Simulation summary

At the r2SCAN meta-GGA level, LiAlSbS4 in Imma, no. 74 shows an energy above the convex hull of 70 meV per atom, an atomization energy per atom of 3.67 eV per atom, a Fermi-level density of states of 0.24 per eV per atom, a band value of the electronic specific heat coefficient of 3.99 mJ/(mol K²), a crystal density of 3.33 g/cm^3 and an E_form (SOC) of -0.878 eV per atom.